Computed values

At the r2SCAN+rVV10 level, Y5BiSe4 (C2/m, monoclinic) shows a band centre from the Fermi level (filled shells, Se 4p) of -5.26 eV.
According to r2SCAN+rVV10, Na3Pa2ZrTe6 (C2/m) has a band centre from the Fermi level (filled shells, Te 5s) of -11.68 eV, an electrons per atom (filled shells, Te 5p) of 4.6 and a band centre from the Fermi level (filled shells, Te 5p) of -3.32 eV.